Ni1 Pd1 Sn1 Zr1 (F4̄3m) was studied in HSE06 hybrid DFT, where its unit-cell volume (16 atoms) equals 266.4 Å³. B1 O4 Sb1 (I4̄) was studied in DFT-LDA, where its unit-cell volume (12 atoms) equals 151.4 Å³. Ba3 Si8 Sr1 (Cmmm) was studied in DFT (PBEsol), where its unit-cell volume equals 574.1 Å³ and its number of formula units Z equals 2. Ag1 Ga2 Lu1 (Cmcm) was studied in r2SCAN meta-GGA, where its unit-cell volume (Z = 4) equals 297.6 Å³. B2 N1 P1 (R3m) was studied in DFT (PBE), where its unit-cell volume (hexagonal axes, Z = 3) equals 106.4 Å³. Within r2SCAN meta-GGA, Pb2HgSnTeSe3 (Pm) is found to have a unit-cell volume (8 atoms) of 234.0 Å³ and a volume per atom of 29.25 Å³. Within DFT (PBE), As1 Ni6 (R3̄) is found to have a unit-cell volume (hexagonal axes) of 235.8 Å³ and a number of atoms in the cell of 21. pyrochlore Cd₂Re₂O₇ was studied in r2SCAN+rVV10, where its unit-cell volume equals 1061 Å³ and its number of formula units Z equals 8. As3 Co1 Fe2 Ti3 (Amm2) was studied in r2SCAN meta-GGA, where its unit-cell volume equals 247.3 Å³ and its number of formula units Z equals 2. Within r2SCAN meta-GGA, Cu2 Ge2 Sc1 (P4/nmm) is found to have a unit-cell volume of 157.8 Å³ and a number of atoms in the cell of 10. Within r2SCAN meta-GGA, C4 Hf3 Ti1 (Pm3̄m) is found to have a unit-cell volume of 95.76 Å³ and a number of atoms in the cell of 8. Zr2SiGe (Pmc21) was studied in DFT (PBEsol), where its unit-cell volume (8 atoms) equals 142.2 Å³ and its volume per atom equals 17.78 Å³.